{"compound": "CaSi2B2O8", "space_group": "P-1", "system": "holes", "method": "r2SCAN + SOC", "300 K Seebeck coefficient when doped to 1e+18 carriers per cubic centimeter [μV/K]": 659, "300 K Seebeck coefficient when doped to 1e+19 carriers per cubic centimeter [μV/K]": 461, "300 K Seebeck coefficient when doped to 1e+20 carriers per cubic centimeter [μV/K]": 263, "300 K Seebeck coefficient when doped to 1e+21 carriers per cubic centimeter [μV/K]": 80}
{"compound": "ordered Cd0.5Zn0.5Te", "space_group": "P3m1, trigonal", "system": "valence-band holes", "method": "HSE06 + SOC", "300 K Seebeck coefficient when doped to 1e+18 carriers per cubic centimeter [μV/K]": 369, "300 K Seebeck coefficient when doped to 1e+19 carriers per cubic centimeter [μV/K]": 188, "300 K Seebeck coefficient when doped to 1e+20 carriers per cubic centimeter [μV/K]": 82, "300 K Seebeck coefficient when doped to 1e+21 carriers per cubic centimeter [μV/K]": 27}
{"compound": "stibnite Sb2S3", "space_group": "Pnma, orthorhombic", "system": "valence-band holes", "method": "HSE06 + SOC", "300 K Seebeck coefficient when doped to 1e+18 carriers per cubic centimeter [μV/K]": 470, "300 K Seebeck coefficient when doped to 1e+19 carriers per cubic centimeter [μV/K]": 281, "300 K Seebeck coefficient when doped to 1e+20 carriers per cubic centimeter [μV/K]": 148, "300 K Seebeck coefficient when doped to 1e+21 carriers per cubic centimeter [μV/K]": 64}
{"compound": "Ge5Te4Se", "space_group": "I4/mmm", "system": "electrons", "method": "r2SCAN + SOC", "remark": "The undoped crystal's own electrons and holes change the coefficient by 10 μV/K or more up to 10¹⁹ per cm³ at 300 K, up to 10²⁰ at 600 K and up to 10²⁰ at 900 K, and the second set's often at heavier doping and lower temperature too. Those values, of which some even have their sign reversed, hang on the gap, and on giving electrons and holes the same relaxation time. r2SCAN usually makes a gap too narrow. HSE06 gives these bands a gap of 0.25 eV", "300 K Seebeck coefficient when doped to 1e+20 carriers per cubic centimeter [μV/K]": -123, "300 K Seebeck coefficient when doped to 1e+21 carriers per cubic centimeter [μV/K]": -53}